tetragonal Ni4Si (P4/nmm); MACE-MPA-0 (machine-learned potential); conventional cell volume (Z = 2): 118.4 Å³; volume per atom: 11.84 Å³
rhombohedral Pb4Ba3Te5Se2 (R3m); r²SCAN+rVV10; conventional cell volume (hexagonal axes, 42 atoms): 1512 Å³; volume per atom: 36.00 Å³
tetragonal Sn3Sr2BaO9 (P4/mmm); DFT (PBE); volume of the conventional unit cell (Z = 1): 217.1 Å³; volume per atom: 14.47 Å³
tetragonal Cs2Sr2PBi (P4mm); r²SCAN+D3(BJ); unit-cell volume: 261.2 Å³; number of formula units Z: 1